Computed values

PdAu2F8 (P21/c), at 300 K by r2SCAN meta-GGA -> median speed of heat-carrying phonons along the highest-κ direction 1.2 km/s, median τph (heat carriers, highest-κ direction) 9.9 ps
La6RuRh2Pt (R3) by r2SCAN meta-GGA -> bulk elastic modulus 49 GPa